EuZrSe3 (Pnma), 151Eu Mössbauer spectrum by DFT (r2SCAN) -> Eu isomer shift relative to EuF3 -12.0 mm/s, e²qQ for Eu -4.34 mm/s, Eu-site V_zz -3.46 ×10²¹ V/m², asymmetry parameter of the electric field gradient at Eu 0.30
EuNi2Ge2 (I4/mmm), 151Eu Mössbauer effect by DFT (r2SCAN) -> Eu isomer shift relative to EuF3 -7.6 mm/s, e²qQ for Eu -4.05 mm/s, Eu-site V_zz -3.22 ×10²¹ V/m², asymmetry parameter of the electric field gradient at Eu 0.04